Simulation summary

K2TeCl6 (potassium hexachlorotellurate(IV)) [#225] was studied in MACE-MPA-0 (machine-learned potential), where its cell volume V (36 atoms) equals 1131 Å³. Within AM05, RuPtAgTi [F-43m] is found to have a conventional cell volume (Z = 4) of 239.7 Å³ and a volume per atom of 14.98 Å³.